compound; space group; case; theory; figure of merit zT at 900 K and optimal electron doping, with κl scaled from its 300 K value
Al1 C1 O1 Sc1; R-3m; temperature: 300; derived from AMSET without the carriers' screening of phonons (r²SCAN's bands fitted to HSE06's, with spin-orbit coupling), and from the phonons' Boltzmann equation (r²SCAN); 0.324